First-principles data

formula, symmetry, theory, result
BaNb2Xe5F22, Fmmm, r²SCAN, conventional cell volume (Z = 4) 2324 Å³; volume per atom 19.37 Å³
W2TiSe4Te2, "P3m1, #156", rVV10, conventional cell volume 216.0 Å³; number of atoms in the cell 9; volume per atom 24.00 Å³
MgPd2Au2, "C2/m, #12", r²SCAN, conventional cell volume 324.4 Å³; number of atoms in the cell 20; volume per atom 16.22 Å³
ScGe2SbS5, "Cm, #8", optB88-vdW, conventional cell volume 422.5 Å³; number of atoms in the cell 18
c-trizirconium tetranitride, "I-43d, #220", OFR2, conventional cell volume 305.5 Å³; number of formula units Z 4
ilmenite-type zinc tin trioxide, -, r²SCAN-L, "conventional cell volume (hexagonal axes, Z = 6) 347.3 Å³"
PbSi3Ge4, "R3m, #160", HSE06, "conventional cell volume (hexagonal axes, 24 atoms) 566.8 Å³"
C6H14Bi2I8N2O4S2, "P21, #4", r²SCAN+rVV10, conventional cell volume (Z = 2) 1431 Å³
Pt3O4 (triplatinum tetroxide), "Pm-3n, #223", SevenNet-l3i5 (machine-learned potential), conventional cell volume 182.4 Å³; number of atoms in the cell 14; volume per atom 13.03 Å³
Hf2ZrS6, "Cm, #8", r²SCAN, conventional cell volume (18 atoms) 409.9 Å³
Sr3N2 (tristrontium dinitride), "R-3c, #167", PBEsol, conventional cell volume (hexagonal axes) 662.6 Å³; number of formula units Z 6
Sc2InGaN4, "Pm, #6", PET-OMat-S (machine-learned potential), conventional cell volume 114.3 Å³; number of atoms in the cell 8; volume per atom 14.28 Å³
Fe2Co5, "R-3m, #166", r²SCAN, "conventional cell volume (hexagonal axes, 21 atoms) 235.2 Å³; volume per atom 11.20 Å³"
NaLiSrZnAs2, "P3m1, #156", r²SCAN+rVV10, conventional cell volume 123.4 Å³; number of formula units Z 1
zinc-blende AlP, F-43m, r²SCAN, conventional cell volume (Z = 4) 164.5 Å³
LuNbO4 (lutetium orthoniobate), "P4/mmm, #123", r²SCAN, conventional cell volume 65.10 Å³; number of formula units Z 1
HfW2AlN4, P3m1, r²SCAN+SOC, conventional cell volume (Z = 1) 96.27 Å³
Ag2MgSiSe4, "I-4, #82", HSE06, conventional cell volume 405.1 Å³; number of formula units Z 2
Mg4Cd2TeSe5, "P1, #1", r²SCAN, conventional cell volume (12 atoms) 338.6 Å³
Te7Br2, "C2/m, #12", rev-vdW-DF2, conventional cell volume 588.1 Å³; number of formula units Z 2
TiRh4Al3, "I4/mmm, #139", PBEsol, conventional cell volume 215.8 Å³; number of formula units Z 2
ScNbF7, "Fmmm, #69", r²SCAN+rVV10, conventional cell volume (72 atoms) 954.0 Å³; volume per atom 13.25 Å³
Bi2Se, "P-3m1, #164", vdW-DF-cx, conventional cell volume (12 atoms) 374.9 Å³; volume per atom 31.24 Å³
Nb5TaGe4, "P4/m, #83", SevenNet-l3i5 (machine-learned potential), conventional cell volume 170.0 Å³; number of formula units Z 1; volume per atom 17.00 Å³